Simulation summary

According to vdW-DF-cx, pyrite-type osmium ditelluride has a unit cell volume (Z = 4) of 264.0 Å³ and a volume per atom of 22.00 Å³. According to rVV10, C18Cl12 (space group C2/c, monoclinic) has a unit cell volume of 2153 Å³, a number of formula units Z of 4 and a volume per atom of 17.94 Å³. At the r²SCAN+D3(BJ) level, ZnCd3At8 (space group P-3m1, trigonal) shows a unit cell volume of 456.1 Å³ and a number of formula units Z of 1. At the rVV10 level, Pb2SSe (space group Amm2) shows a unit cell volume (8 atoms) of 227.5 Å³. At the HSE03 level, niobium pentoxide (space group Ama2, orthorhombic) shows a unit cell volume of 632.4 Å³ and a number of atoms in the cell of 28. At the MACE-MPA-0 (machine-learned potential) level, ScV4N5 (space group P4/mmm) shows a unit cell volume of 153.3 Å³, a number of formula units Z of 1 and a volume per atom of 15.33 Å³. At the r²SCAN level, YU3Bi4 intermetallic (space group Pm-3m, cubic) shows a unit cell volume of 270.2 Å³ and a number of atoms in the cell of 8. According to PBE+U, KVTeO4 (space group P63, hexagonal) has a unit cell volume (Z = 2) of 265.6 Å³ and a volume per atom of 18.97 Å³.